Compound, Symmetry, Method, net magnetic moment μ [μB/atom]
chalcostibite CuSbS2, Pnma, DFT-r2SCAN, 0.0